## SbSe (C2/m, #12), point defect V_Sb^{0}, 36-atom simulation cell, Sb-rich chemical potentials
r2SCAN+D4 results
remark: doubtful: it includes the strain energy of another functional's geometry
defect formation enthalpy ΔHf: 0.58 eV

## SbSe2 (C2/m, #12)
r2SCAN+rVV10 results
1D u_rms(Sb) at 298 K: 0.142 angstrom
1D u_rms(Se) at 298 K: 0.127 angstrom

## Ca4Rh2Au2CN (I4/mmm, #139)
DFT-r2SCAN results
ΔEf: -0.68 eV per atom

## FeCo2PdNi4 (P-4m2, #115), point defect Fe_Pd^{0}, 32-atom simulation cell
DFT-r2SCAN results
electronic density of states near the Fermi level (within about 0.4 eV): 0.810 states/eV per atom
spin polarization near EF: -66.11 %
total spin moment ms of the cell: 41.94 μB
maximum spin magnetic moment on a single atom: 3.098 μB

## Sr2PbS3 (P-3m1, #164)
DFT-PBEsol results
mh* (harmonic average over directions): 0.439 m0
GH: 32.81 GPa
Young's modulus (Voigt–Reuss–Hill average): 82.22 GPa
elastic stiffness c11: 95.56 GPa
elastic stiffness c12: 28.72 GPa

## CaPt2AuO6 (Cmmm, #65)
DFT-r2SCAN results
N(EF) including spin-orbit coupling: 0.27 per eV per atom

## KNpV2O8 (C2/m)
DFT-r2SCAN results
electron effective mass for density of states calculations: 2.2 m0
Nc at 300 K: 8.1e+19 per cm³
CB1–CB2 separation within the CBM spin channel: 0.23 eV
separation between Ec↑ and Ec↓: 0.68 eV
hole eff. mass: 30 m0
hole DOS effective mass: 13 m0

## hexagonal lanthanum hydroxide
DFT-HSE06 results
calculated smallest direct gap: 5.41 eV
calculated SOC-corrected band gap: 5.41 eV

## ZnInAlTe4 (I-4, #82)
WC results
remark: doubtful: it includes the strain energy of another functional's geometry
ΔEf: -0.36 eV per atom

## NaCeScCl6 (C2/c, #15)
r2SCAN+U results
valence-band effective DOS at 300 K: 3.2e+20 per cm³
E(VB) − E(VB−1) in the spin channel of the valence-band maximum: 0.00 eV

## HgGaCl4 (P-1, #2), uniaxial ε_[100] = +2.4%, ε⊥ = 0
DD-PBE0 results
calculated minimum direct band gap: 5.287 eV

## NaLiTlCl3 (P21/m, #11)
DFT-HSE06 results
calculated smallest direct gap: 5.08 eV
calculated SOC-corrected band gap: 4.80 eV
calculated Eg^dir (with SOC): 4.83 eV

## LaMnFeGe2 (I-4m2)
DFT-r2SCAN results
site magnetic moment (max.): 3.55 μB
saturation magnetisation μ_0M_s: 0.00 T
modulus of the electron spin polarization P(EF): 0.00 %
energy change from FM to the most stable non-FM ordering: -60 meV per magnetic atom

## hexagonal praseodymium(III) oxide, hole carriers
DFT-HSE06 results
(PF/τ)_max (300 K): 29 ×10¹⁰ W/(m K² s)
(PF/τ)_max (600 K): 59 ×10¹⁰ W/(m K² s)
(PF/τ)_max (900 K): 71 ×10¹⁰ W/(m K² s)

## Ba2PdP (P21/m)
r2SCAN+rVV10 results
volume-normalised absorption cross-section of a small spherical particle in water over 400–700 nm: 15 μm²/μm³
volume-normalised absorption cross-section of a small spherical particle in water over 700–1350 nm: 6.5 μm²/μm³

## β-gallium(III) oxide (C2/m, #12), Zr_Ga-C_O associate
DFT-r2SCAN results
remark: C_O–Zr_Ga(+5) has rearranged away from the named sites; C_O–Zr_Ga(+5) may not be converged; C_O–Zr_Ga(+4) has rearranged away from the named sites; C_O–Zr_Ga(+4) may not be converged
ε(5+/4+) − Ev: 0.81 eV

## ZnBeAsN3 (Cc)
DFT-HSE06 results
magnetic moment per atom: 0.00 μB/atom

## YGaN2 (Pna21)
DFT-HSE06 results
calculated smallest direct gap: 3.61 eV
calculated SOC-corrected band gap: 3.61 eV
D_calc: 5.43 g cm⁻³
decomposition energy ΔEd (compound minus competing phases): 177 meV/atom

## Y2MnAlC (P4/mmm, #123)
DFT-r2SCAN results
ΔEf: -0.43 eV per atom

## Ga3Al2N3Sb2 (R3m)
DFT-r2SCAN results
remark: without LO-TO splitting
highest optical phonon frequency at Γ: 758 cm^-1

## Mn2Ni4PtPd (Pmmm, #47), +1.5% equibiaxial strain in (001)
DFT-PBEsol results
magnetic moment per atom: 1.18 μB/atom

## Na2YBiS4 (P2/m, #10)
DFT-r2SCAN results
hole mass 6° off the a-axis: 0.31 m0
b-axis hole effective mass: 1.6 m0
hole mass 6° off the ab-plane normal: 1.7 m0

## GaAl2As3 (Cc)
DFT-r2SCAN results
remark: signs depend on the cell's orientation
NLO coefficient d33: -51.8 pm/V
NLO coefficient d11: 35.3 pm/V
NLO coefficient d12: -35.3 pm/V
NLO coefficient d32: 25.0 pm/V
NLO coefficient d31: 24.9 pm/V
NLO coefficient d13: 0.01 pm/V

## PdNiGe (P4/nmm, #129)
DFT-r2SCAN results
intrinsic resistivity at 300 K: 11.7 μΩ·cm